First-principles data

At the a dielectric-dependent hybrid + spin-orbit coupling level, the Ba$_{0.5}$Ca$_{0.5}$Hf$_{0.75}$Sn$_{0.25}$O$_3$/Ba$_{0.5}$Pb$_{0.5}$ZrO$_3$ interface, strained to SrHfO$_3$ (001) shows a valence-band edge of Ba$_{0.5}$Ca$_{0.5}$Hf$_{0.75}$Sn$_{0.25}$O$_3$ above that of Ba$_{0.5}$Pb$_{0.5}$ZrO$_3$ of -1.176 eV, a calculated band gap of Ba$_{0.5}$Ca$_{0.5}$Hf$_{0.75}$Sn$_{0.25}$O$_3$ of 6.453 eV and a calculated band gap of Ba$_{0.5}$Pb$_{0.5}$ZrO$_3$ of 4.185 eV.

According to r2SCAN meta-GGA, monoclinic MgHf$_2$Nb$_3$N$_6$ (space group No. 12) has an imaginary part of the interband dielectric function at 0.5 eV of 40, an imaginary part of the interband dielectric function at 0.75 eV of 30, an imaginary part of the interband dielectric function at 1 eV of 38, an imaginary part of the interband dielectric function at 1.25 eV of 24, an imaginary part of the interband dielectric function at 1.5 eV of 16 and an imaginary part of the interband dielectric function at 2 eV of 13.

At the r2SCAN + spin-orbit coupling level, holes in C8H4N4O2Pb (space group C2221) shows a S (600 K, doping 1e+18 cm⁻³) of 754 μV/K, a S (600 K, doping 1e+19 cm⁻³) of 555 μV/K, a S (600 K, doping 1e+20 cm⁻³) of 356 μV/K and a S (600 K, doping 1e+21 cm⁻³) of 152 μV/K.

According to r2SCAN+rVV10, orthorhombic Mg$_2$HgO$_3$ (space group No. 59) has a calculated energy band gap of 1.6 eV.

According to r2SCAN+U, triclinic RbMnCr$_2$O$_8$ (space group No. 2) has a separation of the two highest valence bands in the VBM spin channel of 0.75 eV.

According to r2SCAN+rVV10, CaSbTe2F (space group P4/nmm) has a L* value of 77, a CIELAB a* of -3, a color parameter b* of 5 and a colour coordinate C* (CIELAB) of 6.

At the r2SCAN meta-GGA level, hexagonal Zr$_3$Ir$_2$PdZn$_3$ (space group No. 189) shows a ρλ figure of merit along the worst transport axis of 19.2 ×10⁻¹⁶ Ω m².

According to PBE+D3, monoclinic Pb$_2$VO$_2$(SeO$_3$)$_2$Cl (space group No. 4) (remark: D3 may have made this false) has a ΔE$_f$ of -1.4 eV/atom.